DFT results

crystal	symmetry	functional	cell volume V [Å³]	number of formula units Z
LaFe2Ga2	I4/mmm	MACE-MPA-0 (machine-learned potential)	184.4	2